crystal  space group  functional  result
Au2WS4  I-42m  r²SCAN+rVV10  unit cell volume 326.4 Å³; number of atoms in the cell 14
α-GeSe  Pnma  r²SCAN+rVV10  unit cell volume 189.2 Å³; number of formula units Z 4
L10 MnIr  P4/mmm  r²SCAN  unit cell volume 27.10 Å³; number of atoms in the cell 2
GaAlNAs  P3m1  PBE  unit cell volume (4 atoms) 66.34 Å³
β-DyAl3  -  r²SCAN  unit cell volume (hexagonal axes) 1143 Å³; number of atoms in the cell 60
Ti2Rh  I4/mcm  PET-MAD-S 1.6 (machine-learned potential)  unit cell volume (12 atoms) 195.0 Å³
Nb2WTiSi4  Pmm2  r²SCAN  unit cell volume 122.8 Å³; number of atoms in the cell 8
Gd2O3  R-3c  r²SCAN  unit cell volume (hexagonal axes) 459.0 Å³; number of atoms in the cell 30
Bi3PdGe2O11  Pnnn  r²SCAN  unit cell volume (68 atoms) 784.0 Å³
InBN2  Pmmn  MACE-MPA-0 (machine-learned potential)  unit cell volume (8 atoms) 101.1 Å³
GeSi11  P-4m2  PBE  unit cell volume 248.1 Å³; number of formula units Z 1
YCu2ScTe4  P2/m  HSE06  unit cell volume 221.0 Å³; number of atoms in the cell 8; volume per atom 27.63 Å³
Cr2InAs3  R3m  r²SCAN+rVV10  unit cell volume (hexagonal axes) 361.4 Å³; number of atoms in the cell 18
CsGaBr4  Pnma  HSE06  unit cell volume (Z = 4) 989.5 Å³
NbRu3  I4/mmm  r²SCAN  unit cell volume (Z = 2) 116.7 Å³
HfSiO4  P-421m  MACE-MPA-0 (machine-learned potential)  unit cell volume 121.5 Å³; number of formula units Z 2